BaHgO2 (space group R-3m) by LDA → cell volume (hexagonal axes) 263.0 Å³, number of formula units Z 3
MoTi (space group Cmmm, No. 65) by WC → cell volume (Z = 2) 62.01 Å³, volume per atom 15.50 Å³
Cl6ErPm (space group P-6, No. 174) by r2SCAN → cell volume 194.7 Å³, number of formula units Z 1, volume per atom 24.34 Å³
CdIrRuTi (space group Imm2, No. 44) by HSE06 → cell volume 122.0 Å³, number of atoms in the cell 8, volume per atom 15.25 Å³
RhP (space group P63/mmc) by r2SCAN+SOC → cell volume 57.73 Å³, number of formula units Z 2
GeSi5Ta3 (space group Cm, No. 8) by PET-OMat-S (machine-learned potential) → cell volume 270.8 Å³, number of formula units Z 2
Ga3Al2AsNP3 (space group C2221) by PET-MAD-S 1.6 (machine-learned potential) → cell volume 736.4 Å³, number of atoms in the cell 40
CuLa6Mg (space group I4/mmm, No. 139) by r2SCAN → cell volume (16 atoms) 530.7 Å³
HgMgS2 (space group Pmc21, No. 26) by LDA → cell volume 185.4 Å³, number of formula units Z 2, volume per atom 23.18 Å³
BiClHg2 (space group R3m, No. 160) by PET-OMat-S (machine-learned potential) → cell volume (hexagonal axes, 12 atoms) 465.5 Å³
MgGeO3 (space group C2/m) by r2SCAN → cell volume 208.6 Å³, number of atoms in the cell 20
NaRbSe (space group P4/nmm, No. 129) by r2SCAN → cell volume (6 atoms) 186.3 Å³